First-principles data

triclinic Ni₂In₂O₇ (nickel indium oxide) [P1̄]; DFT-r2SCAN; volume of the unit cell: 286.7 Å³; number of formula units Z: 2; volume per atom: 13.03 Å³
BaCu2HfSe4 [I222]; PET-OMAD-S (machine-learned potential); volume of the unit cell (Z = 2): 407.6 Å³
VO2(OH) [Cc]; DFT-r2SCAN; volume of the unit cell: 185.6 Å³; number of formula units Z: 4; volume per atom: 9.280 Å³
ScIn2S4 [R-3m]; rev-vdW-DF2; volume of the unit cell (hexagonal axes): 509.0 Å³; number of formula units Z: 3
monoclinic Ba₂Sc₂Au₂Te₅Se [Pm]; PET-MAD-S 1.6 (machine-learned potential); volume of the unit cell: 366.2 Å³; number of formula units Z: 1; volume per atom: 30.51 Å³
tetragonal Ba₈As₄OH₂ [I4/mmm]; SevenNet-0 (machine-learned potential); volume of the unit cell: 960.1 Å³; number of atoms in the cell: 30
MgZn2-type HfMn₂; HSEsol; volume of the unit cell (12 atoms): 208.8 Å³
La9Pd4Pt2 [P1]; DFT-PBEsol; volume of the unit cell: 400.7 Å³; number of formula units Z: 1
tetragonal InNi₂Ga intermetallic [P4/mmm]; DFT-r2SCAN; volume of the unit cell: 54.17 Å³; number of atoms in the cell: 4
monoclinic HfTe₂Cl₂ [C2/m]; rev-vdW-DF2; volume of the unit cell (20 atoms): 544.1 Å³; volume per atom: 27.21 Å³
tetragonal Ga₂O₂Se [I4/mmm]; DFT-PBE; volume of the unit cell (Z = 2): 139.4 Å³; volume per atom: 13.94 Å³
TlCuZrSeS2 [Cmcm]; DFT-r2SCAN; volume of the unit cell: 550.8 Å³; number of atoms in the cell: 24